Simulation summary

Nb<sub>2</sub>O<sub>8</sub>ScY (P2) | optB86b-vdW (remark: doubtful: the cell and its end members may not have kept one structure) | energy of mixing from ScNbO4 and YNbO4 in the P2/c structure 26.02 meV/atom